Simulation summary

r2SCAN run on Ba2O5Te2 (Pm, #6) finished: electrons per atom (filled shells, Ba 5p) = 5.9, band centre from the valence band top (filled shells, Ba 5p) = -12.67 eV, electrons per atom (filled shells, Te 5s) = 1.4, band centre from the valence band top (filled shells, Te 5s) = -10.37 eV, electrons per atom (filled shells, Te 5p) = 2.6, band centre from the valence band top (filled shells, Te 5p) = -4.55 eV
r2SCAN run on SiTe2Zr6 (P-62m, #189) finished: electrons per atom (filled shells, Zr 4d) = 3.3, band centre from the Fermi level (filled shells, Zr 4d) = -2.10 eV, electrons per atom (filled shells, Si 3p) = 3.0, band centre from the Fermi level (filled shells, Si 3p) = -3.26 eV, electrons per atom (filled shells, Te 5s) = 1.6, band centre from the Fermi level (filled shells, Te 5s) = -13.37 eV
r2SCAN run on magnesium rhodium germanide MgRh2Ge (Fm-3m, #225) finished: electrons per atom (filled shells, Rh 4d) = 8.6, band centre from the Fermi level (filled shells, Rh 4d) = -3.24 eV, electrons per atom (filled shells, Ge 4s) = 1.4, band centre from the Fermi level (filled shells, Ge 4s) = -10.37 eV, electrons per atom (filled shells, Ge 4p) = 3.0, band centre from the Fermi level (filled shells, Ge 4p) = -5.00 eV
r2SCAN run on Pd4PtCu (P2/m) finished: electrons per atom (filled shells, Pd 4d) = 9.3, band centre from the Fermi level (filled shells, Pd 4d) = -2.65 eV, electrons per atom (filled shells, Pt 5d) = 9.0, band centre from the Fermi level (filled shells, Pt 5d) = -3.12 eV, electrons per atom (filled shells, Cu 3d) = 9.8, band centre from the Fermi level (filled shells, Cu 3d) = -1.99 eV
r2SCAN+U run on RbCuCl3 (C2/c) finished: electrons per atom (filled shells, Rb 4p) = 6.0, band centre from the valence band top (filled shells, Rb 4p) = -8.96 eV, electrons per atom (filled shells, Cu 3d) = 9.3, band centre from the valence band top (filled shells, Cu 3d) = -3.30 eV, electrons per atom (filled shells, Cl 3p) = 5.6, band centre from the valence band top (filled shells, Cl 3p) = -1.72 eV
r2SCAN run on yttrium platinum tin germanide YPt7Sn2Ge2 (I4/mmm, #139) finished: electrons per atom (filled shells, Y 4d) = 2.3, band centre from the Fermi level (filled shells, Y 4d) = -3.43 eV, electrons per atom (filled shells, Pt 5d) = 9.0, band centre from the Fermi level (filled shells, Pt 5d) = -3.25 eV, electrons per atom (filled shells, Sn 5s) = 1.6, band centre from the Fermi level (filled shells, Sn 5s) = -6.99 eV
r2SCAN+rVV10 run on Ag2AlSbSe4 (P1, #1) finished: electrons per atom (filled shells, Se 4p) = 4.7, band centre from the valence band top (filled shells, Se 4p) = -3.02 eV
r2SCAN+rVV10 run on C16H15N3O3S (P-1, #2) finished: electrons per atom (filled shells, C 2p) = 2.8, band centre from the valence band top (filled shells, C 2p) = -5.22 eV, electrons per atom (filled shells, H 1s) = 0.7, band centre from the valence band top (filled shells, H 1s) = -5.97 eV, electrons per atom (filled shells, O 2p) = 4.6, band centre from the valence band top (filled shells, O 2p) = -4.14 eV
r2SCAN run on intermetallic In7Ga2Sn2 (C2/m, #12) finished: electrons per atom (filled shells, Ga 4p) = 1.8, band centre from the Fermi level (filled shells, Ga 4p) = -3.70 eV, electrons per atom (filled shells, Sn 5s) = 1.5, band centre from the Fermi level (filled shells, Sn 5s) = -6.59 eV, electrons per atom (filled shells, Sn 5p) = 2.3, band centre from the Fermi level (filled shells, Sn 5p) = -3.22 eV
r2SCAN run on Li3GdAs2 (P-3m1) finished: electrons per atom (filled shells, Gd 5d) = 2.0, electrons per atom (filled shells, Gd 4f) = 7.1, band centre from the valence band top (filled shells, Gd 4f) = -5.39 eV, electrons per atom (filled shells, As 4s) = 1.6, band centre from the valence band top (filled shells, As 4s) = -10.33 eV, electrons per atom (filled shells, As 4p) = 4.4
r2SCAN+U run on CaMn2(P2O7)2 (P1) finished: electrons per atom (filled shells, Mn 3d) = 4.9, band centre from the valence band top (filled shells, Mn 3d) = -3.55 eV, electrons per atom (filled shells, P 3p) = 1.1, band centre from the valence band top (filled shells, P 3p) = -5.71 eV, electrons per atom (filled shells, O 2p) = 5.1, band centre from the valence band top (filled shells, O 2p) = -3.35 eV
r2SCAN run on intermetallic NbIr (P2_1/m, #11) finished: electrons per atom (filled shells, Nb 4d) = 4.2, band centre from the Fermi level (filled shells, Nb 4d) = -2.90 eV, electrons per atom (filled shells, Ir 5d) = 7.9, band centre from the Fermi level (filled shells, Ir 5d) = -3.38 eV
r2SCAN run on intermetallic V3Cr2Ga3 (Imm2, #44) finished: electrons per atom (filled shells, V 3d) = 4.0, band centre from the Fermi level (filled shells, V 3d) = -1.58 eV, electrons per atom (filled shells, Cr 3d) = 5.1, band centre from the Fermi level (filled shells, Cr 3d) = -2.24 eV, electrons per atom (filled shells, Ga 4s) = 1.1, band centre from the Fermi level (filled shells, Ga 4s) = -7.15 eV
r2SCAN run on Na5UO2(HSO4)(SO4)3·H2O (P-1, #2) finished: electrons per atom (filled shells, S 3p) = 1.2, band centre from the valence band top (filled shells, S 3p) = -6.12 eV, electrons per atom (filled shells, O 2p) = 4.8, band centre from the valence band top (filled shells, O 2p) = -2.94 eV
r2SCAN+rVV10 run on technetium tetrachloride (TcCl4) (Pbca, #61) finished: electrons per atom (filled shells, Tc 4d) = 5.2, band centre from the valence band top (filled shells, Tc 4d) = -3.03 eV, electrons per atom (filled shells, Cl 3p) = 5.3, band centre from the valence band top (filled shells, Cl 3p) = -2.69 eV
r2SCAN+rVV10 run on C16H18N4Na2O12V2 (P-1, #2) finished: electrons per atom (filled shells, V 3d) = 3.0, band centre from the valence band top (filled shells, V 3d) = -3.89 eV, electrons per atom (filled shells, C 2p) = 2.6, band centre from the valence band top (filled shells, C 2p) = -5.19 eV, electrons per atom (filled shells, O 2p) = 4.8, band centre from the valence band top (filled shells, O 2p) = -3.86 eV